Formula & Space group & Case & Theory & Remark & Result \\
\hline
ordered CuIn$_{0.5}$Ga$_{0.5}$Se$_2$ & I$\bar{4}$ & p-type carriers & HSE06+SOC & - & largest ratio of power factor to scattering time at 300 K with a thermopower of at least 100 μV/K in magnitude 8.4 ×10¹⁰ W/(m K² s) \\
Rh$_3$V$_{13}$ & Amm2 & - & DFT (r2SCAN) & - & plasma energy 4.02 eV; v$_F$,rms 3.47 ×10⁵ m/s; ρλ 11.7 ×10⁻¹⁶ Ω m²; min. plasma freq. 3.94 eV; largest principal plasma frequency 4.07 eV; ρλ product along the best axis 11.6 ×10⁻¹⁶ Ω m² \\
SnCdAg$_2$Se$_2$S$_2$ & Fmm2 & p-type carriers & HSE06+SOC & - & maximum PF/τ at 300 K 14 ×10¹⁰ W/(m K² s); maximum PF/τ at 600 K 36 ×10¹⁰ W/(m K² s); maximum PF/τ at 900 K 58 ×10¹⁰ W/(m K² s) \\
Ni$_4$ErAs$_2$ & P4$_2$/mnm & - & DFT (r2SCAN) & metallic, and in good metals electrons carry most of the heat & carrier thermal conductivity at 300 K according to the Wiedemann–Franz law 19 W/(m K); K/μ 2.36; longitudinal elastic wave velocity (v$_l$) 5.18 km/s; speed of sound (transverse waves) 2.70 km/s; average acoustic velocity 3.02 km/s; T$_D$ 376 K; glass limit of κ$_{lat}$ 1.0 W/(m K) \\
amorphous aluminum-oxygen (40 at.% Al and 60 at.% O) & - & vanadium replacing Al, avg. over sites & hybrid DFT (HSE06) & this method missed its lab check; a learned potential made the glass; often inside a band & vertical charge transition level above the VBM, charge +1 to +2 -0.16 eV; vertical transition level (+1 → +2), depth below the conduction band minimum 5.65 eV; vertical charge transition level above the VBM, charge 0 to -1 6.09 eV; vertical transition level (0 → -1), depth below the conduction band minimum -0.64 eV \\
RuBaO$_4$ & P2$_1$/c & (010) face, outermost layer a half layer of O, subsurface O, BaRuO, O, O, BaRuO, O, 2 O and O, from the bulk band edges & DFT (r2SCAN) & - & surface electron affinity (EA) 4.02 eV \\
ordered Na$_{0.75}$Li$_{0.25}$CaTlSn & P$\bar{4}$3m & - & r2SCAN+D3(BJ)-ATM & doubtful: the k-mesh, or the interpolation on it, may be too coarse & mixing energy relative to NaCaTlSn and LiCaTlSn in the F$\bar{4}$3m structure -2.697 meV atom⁻¹ \\
SrMg3 & R-3m & - & DFT (r2SCAN) & - & minimum Mg–Mg interatomic distance 3.10 angstrom; shortest Sr–Mg bond length 3.67 angstrom \\